r²SCAN+rVV10 run on InS [R-3m] finished: phonon free energy at 50 K = 33 meV per atom, phonon free energy at 100 K = 28 meV per atom, phonon free energy at 200 K = 8 meV per atom, phonon free energy at 298 K = -23 meV per atom, phonon free energy at 600 K = -160 meV per atom, phonon free energy at 1000 K = -401 meV per atom
r2SCAN run on MoFeSi [F-43m] finished: phonon free energy at 50 K = 52 meV per atom, phonon free energy at 100 K = 51 meV per atom, phonon free energy at 200 K = 42 meV per atom, phonon free energy at 298 K = 25 meV per atom, phonon free energy at 600 K = -68 meV per atom, phonon free energy at 1000 K = -248 meV per atom
r2SCAN run on O5Ta2 [Pmmn] finished: phonon free energy at 50 K = 68 meV per atom, phonon free energy at 100 K = 67 meV per atom, phonon free energy at 200 K = 57 meV per atom, phonon free energy at 298 K = 40 meV per atom, phonon free energy at 600 K = -49 meV per atom, phonon free energy at 1000 K = -221 meV per atom
r²SCAN+U run on KNiGa2(PO4)3·2H2O [C2/c] finished: phonon free energy at 50 K = 124 meV per atom, phonon free energy at 100 K = 122 meV per atom, phonon free energy at 200 K = 115 meV per atom, phonon free energy at 298 K = 101 meV per atom, phonon free energy at 600 K = 30 meV per atom, phonon free energy at 1000 K = -112 meV per atom